Computed values

Task: estimate the r2SCAN meta-GGA result for ZrAu2Zn8 in Immm.
Answer: product of resistivity and electron mean free path along the least favourable axis 35.6 ×10⁻¹⁶ Ω m²

Q: What does r2SCAN meta-GGA give for V6CrGe in Pm-3?
A: The a-axis lattice constant is 4.707 angstrom, the density ρ is 6.851 g/cm3, the average nearest-neighbour interatomic distance is 2.367 angstrom, the shortest V–neighbor distance in the first coordination shell is 2.279 angstrom and the d_max from V to its first coordination shell is 2.883 angstrom.

Q: What does r2SCAN+U give for Zn2FeSbO6 in P21/m?
A: The calculated lowest direct bandgap is 2.47 eV and the calculated band gap with SOC is 2.41 eV.

Task: estimate the r2SCAN meta-GGA result for Ta3VC2As2 in P3m1.
Answer: volume-normalised absorption cross-section of a small spherical particle in water over 400–700 nm 13 μm²/μm³ and volume-normalised absorption cross-section of a small spherical particle in water over 700–1350 nm 5.0 μm²/μm³